Formula	Space group	Case	Functional	Seebeck coefficient calculated with AMSET at room temperature and an electron concentration of 10¹⁹ cm⁻³ [μV/K]	Maximum n-type power factor at room temperature (AMSET) [μW/(cm K²)]	Peak n-type thermoelectric power factor S²σ at room temperature along the most favorable axis, from AMSET [μW/(cm K²)]	Best-to-worst-axis S²σ ratio at room temperature from AMSET, at the electron concentration that maximizes the best-axis S²σ	Maximum n-type thermoelectric figure of merit at room temperature for an assumed κ_L
Sn₃Co₄YSb₉	R3	temperature: 300, bands: hse06, carriers: electrons, doping: 19	AMSET without the carriers' screening of phonons (r2SCAN's bands fitted to HSE06's, with spin-orbit coupling)	-300	32.6	34.9	1.3	0.63